Simulation summary

| Compound | Symmetry | System | Theory | Remark | Result |
|---|---|---|---|---|---|
| AlSiSrOxNy glass (Al:Si:Sr = 48:42:10, O:N = 88:12) | - | - | a learned potential | - | mass density (ρ) 2.877 g/cc; atomic number density ρ0 76.395 atoms/nm³; average cation coordination number 4.419 |
| Ag4Cu3 | C2/m | (001) surface, 22.6 Å film | vdW-DF-cx | - | work function φ 4.21 eV |
| CuGaSnS4 | I-4 | (100) surface, ending in half a plane of S over half a plane of S and CuGaSn, from the bulk band edges | DFT-HSE06 | - | surface electron affinity (EA) 4.59 eV |
| Li2Mn2Si2O7 | Ama2, #40 | - | Meep, on r2SCAN+U+rVV10 with the gap of HSE06 | - | wire-grid polarizer extinction ratio at 248 nm 0.2 dB; transmittance of the wire-grid polariser at a wavelength of 248 nm 99 % |
| YWB4 | Pbam, #55 | H_i | r2SCAN with HSE06 band edges | - | (1+/0) thermodynamic transition level above the valence band edge 0.42 eV; (1+/0) thermodynamic transition level below the conduction band edge 0.01 eV |
| P63/mmc PdTe(10-10) on Pm-3m AuZn(100) | - | - | r2SCAN+rVV10 | - | work of interfacial separation 1.43 J/m²; minimum atom–atom distance between film and substrate 2.53 angstrom; contact potential across the interface 0.593 eV |
| In4GeSb2Te | I-42m | (001) surface, ending in half a plane of Sb over 2 In | r2SCAN+rVV10 | - | surface energy per unit area 0.69 J/m² |
| YRhIrGe2 | I-4m2, #119 | - | DFT-r2SCAN | - | ε1 at 633 nm 2.0; imaginary permittivity ε″ at 633 nm 16 |
| tetragonal zircon bismuth vanadium tetraoxide | - | - | the RPA on two polymorphs | - | RPA correction to the energy relative to the starting structure 0.0 meV/atom; energy above the starting polymorph (RPA) 0.0 meV/atom; extra stabilisation relative to the starting phase due to the random phase approximation 0.0 meV/atom |
| LiTl2GdCl6 | P-1, #2 | - | r2SCAN+rVV10 | - | Li–Cl nearest-neighbor distance 2.50 angstrom; Gd–Cl nearest-neighbor distance 2.64 angstrom; Tl–Cl nearest-neighbor distance 3.24 angstrom |
| manganese aluminum germanide | Pnma, #62 | neutral Mn_Ge, supercell of 24 atoms | DFT-PBEsol | doubtful: the moment doesn't fit the electron count, so bands are partly filled on this k-mesh | total magnetic moment per cell 3.161 μB; max. atomic spin moment ms 2.822 μB |
| LaAu5Ga2Sn | P4/mmm, #123 | Cu_Ga, substitution level 1/8 | DFT-PBEsol | - | D(E) averaged from about 0.4 eV below to about 0.4 eV above EF 0.410 states/eV per atom |